According to HSE06+D3, GaSF in R3m (at 4 GPa) has a lowest zone-centre optic mode frequency (negative when imaginary) of 114.6 cm^-1.

At the PET-OMat-S+D3(BJ) (machine-learned potential) level, BiTe2I4 in P-1 shows a lowest zone-centre optic mode frequency (negative when imaginary) of 17.55 cm^-1.

According to DFT-r2SCAN, tetragonal Mo3Nb5 in P4/mmm (P = 6 GPa) has a lowest zone-centre optic mode frequency (negative when imaginary) of 55.73 cm^-1.

At the DFT-PBEsol level, rhombohedral GaInSSe in R3m shows a lowest zone-centre optic mode frequency (negative when imaginary) of 51.74 cm^-1.

According to rev-vdW-DF2, tetragonal Au2CaPt in P4/mmm has a lowest zone-centre optic mode frequency (negative when imaginary) of 93.06 cm^-1.

At the DFT-PBEsol level, rhombohedral AgSbSn2 in R-3m shows a lowest zone-centre optic mode frequency (negative when imaginary) of 77.53 cm^-1.

According to DFT-HSE06, Sc2SbAsO6 in R3m (+1.6% biaxial strain in the (10-10) plane, other dimensions held) has a lowest zone-centre optic mode frequency (negative when imaginary) of 72.13 cm^-1.

At the DFT-PBEsol level, AlPS3Se in P1 shows a lowest zone-centre optic mode frequency (negative when imaginary) of 76.12 cm^-1, a one-third of the trace of the high-frequency dielectric tensor of 5.876 and a long-wavelength index of refraction (isotropic average) of 2.424.

At the HISS level, hexagonal PtSn shows a lowest zone-centre optic mode frequency (negative when imaginary) of 81.50 cm^-1.

According to PET-MAD-S 1.6 (machine-learned potential), trigonal AlB2P3 in P3m1 (same cell size and shape as AlB2As3) has a lowest zone-centre optic mode frequency (negative when imaginary) of 136.0 cm^-1.

At the MACE-MPA-0 (machine-learned potential) level, NaLiBe2P2 in P-3m1 shows a lowest zone-centre optic mode frequency (negative when imaginary) of 114.0 cm^-1.

According to DFT-PBEsol, orthorhombic C3Si2Zr in Imm2 has a lowest zone-centre optic mode frequency (negative when imaginary) of 167.1 cm^-1.

At the Hartree-Fock level, cubic LiNiScSi in F-43m ((001) in-plane biaxial strain of -1.2%) shows a lowest zone-centre optic mode frequency (negative when imaginary) of 182.2 cm^-1.

At the DFT-PBEsol level, V3Ta2WC6 in P4mm shows a lowest zone-centre optic mode frequency (negative when imaginary) of 79.57 cm^-1.

According to MACE-MPA-0 (machine-learned potential), rhombohedral Co4Hf3Zn in R-3m has a lowest zone-centre optic mode frequency (negative when imaginary) of 81.26 cm^-1.

According to MACE-MPA-0 (machine-learned potential), Sr2CdO2I2 in C2/m has a lowest zone-centre optic mode frequency (negative when imaginary) of 48.86 cm^-1.

According to rVV10, Na2Ga2STe3 in P3m1 has a lowest zone-centre optic mode frequency (negative when imaginary) of -43.45 cm^-1.

At the PET-OMAD-S (machine-learned potential) level, trigonal HgMgS2 in P3m1 shows a lowest zone-centre optic mode frequency (negative when imaginary) of 20.57 cm^-1.

According to DFT-HSE06, trigonal Cu2Ga3 in P-3m1 (+2.25% [0001] uniaxial strain) has a lowest zone-centre optic mode frequency (negative when imaginary) of 85.09 cm^-1.

According to DFT-PBEsol, monoclinic Si3Sn5 in Pm has a lowest zone-centre optic mode frequency (negative when imaginary) of 27.46 cm^-1.

According to DFT-PBEsol, orthorhombic Al3As4In in Amm2 has a lowest zone-centre optic mode frequency (negative when imaginary) of 47.72 cm^-1, an isotropic average of the lattice thermal conductivity tensor at 300 K of 22.72 W/(m·K) and an isotropic average of the lattice thermal conductivity tensor at 300 K in the absence of isotopic disorder of 22.74 W/(m·K).

At the DFT-r2SCAN level, trigonal GeSi4Sn in P3m1 shows a lowest zone-centre optic mode frequency (negative when imaginary) of 63.63 cm^-1, an isotropic average of the lattice thermal conductivity tensor at 300 K of 49.13 W/(m·K), an in-plane (⊥ c) lattice thermal conductivity at 300 K of 56.32 W/(m·K), a lattice thermal conductivity in the c direction at 300 K of 34.77 W/(m·K) and an isotropic average of the lattice thermal conductivity tensor at 300 K in the absence of isotopic disorder of 59.40 W/(m·K).

According to DFT-r2SCAN, NiAs-type IrSn (P = 3 GPa) has a lowest zone-centre optic mode frequency (negative when imaginary) of 107.5 cm^-1.

According to DFT-PBEsol, orthorhombic Ag2AsS3 in Imm2 ((100) in-plane biaxial strain of -4.5%) has a lowest zone-centre optic mode frequency (negative when imaginary) of 40.42 cm^-1.